Calculated properties

Task: estimate the hybrid DFT (HSE06) result for AuCuInGaTe4 (No. 82).
Answer: unit-cell volume (16 atoms) 483.7 Å³